tetragonal CoTa4B (P4/mcc, No. 124)
functional: r2SCAN
bulk modulus: 247 GPa

tetragonal CuSr4LiSe2F6 (P-4m2, No. 115)
functional: r2SCAN
bulk modulus: 64 GPa

rhombohedral Cr2MnNiO6 (R3, No. 146)
functional: r2SCAN+U
bulk modulus: 223 GPa

orthorhombic TiO2 (Pbcn, No. 60)
functional: r2SCAN
bulk modulus: 209 GPa
experiment: TiO2 (rutile, P42/mnm): bulk modulus = 215.5 GPa (adiabatic, ultrasonic)

CaY2Pd2 (P4/mbm)
functional: r2SCAN
bulk modulus: 67 GPa

tetragonal AuAgCuPd (P4mm, No. 99)
functional: r2SCAN
bulk modulus: 146 GPa

hexagonal AlMn2NbC2 (P6_3/mmc, No. 194)
functional: PBEsol
bulk modulus: 206 GPa

TiIr7 (Fm-3m)
functional: r2SCAN
bulk modulus: 348 GPa

tetragonal Sn4Cu4Zr3 (I-42m, No. 121)
functional: r2SCAN
bulk modulus: 99 GPa

cubic Sn2Sr6ON (Fm-3m, No. 225)
functional: r2SCAN+rVV10
bulk modulus: 49 GPa

tetragonal Ir5VSc2B2 (P4/mbm, No. 127)
functional: r2SCAN
bulk modulus: 252 GPa

La4Au3Ge (Pmm2)
functional: HSE06
bulk modulus: 65 GPa

monoclinic Y4LaCa (C2/m, No. 12)
functional: r2SCAN
bulk modulus: 33 GPa

orthorhombic Mo3V2Ta3 (Immm, No. 71)
functional: r2SCAN
bulk modulus: 224 GPa

triclinic Ga2AuAgTe4 (P1, No. 1)
functional: PBEsol
bulk modulus: 24 GPa

orthorhombic Zr2HfO (Pnna, No. 52)
functional: r2SCAN
bulk modulus: 146 GPa

orthorhombic VMn2I6 (Pnnm, No. 58)
functional: r2SCAN+U+rVV10
bulk modulus: 23 GPa

Ba2CaLaSe4 (P2/m)
functional: r2SCAN+rVV10
bulk modulus: 52 GPa

orthorhombic Cr10SrO15 (Cmce, No. 64)
functional: r2SCAN+U
bulk modulus: 174 GPa

monoclinic C11H7Cl2NS (P2_1, No. 4)
functional: r2SCAN+rVV10
bulk modulus: 12 GPa

YbGaAl (P63/mmc)
functional: r2SCAN
bulk modulus: 62 GPa

triclinic C18H18N2 (P-1, No. 2)
functional: r2SCAN+rVV10
bulk modulus: 12 GPa

cubic AlLaF6 (Fm-3m, No. 225)
functional: r2SCAN
bulk modulus: 87 GPa

monoclinic InHg2AgSe2S2 (Cm, No. 8)
functional: PET-OMat-S (machine-learned potential)
bulk modulus: 46 GPa